Calculations on rhombohedral GdAlO$_3$ (gadolinium orthoaluminate) (R$\bar{3}$c, no. 167) with a learned potential, harmonic, on a structure that the potential relaxed and DFT didn't yield a lowest optical phonon at Γ (negative if imaginary) by a learned potential of 39 cm⁻¹, a highest phonon at Γ without the LO shift by a learned potential of 794 cm⁻¹, a lowest phonon among the waves that double the cell (negative if imaginary) by a learned potential of 59 cm⁻¹, a most imaginary phonon (negative, or 0 if there is none) by a learned potential of 0 cm⁻¹, a top of the phonon spectrum by a learned potential of 795 cm⁻¹ and a mean phonon frequency by a learned potential of 395 cm⁻¹.